SrSn3Se4 (Pm) by r2SCAN+rVV10 -> hydrogenic donor ionization energy E_D 2.4 meV, effective Bohr radius of a hydrogenic donor 87.4 Å, effective static dielectric constant seen by a point charge 34.8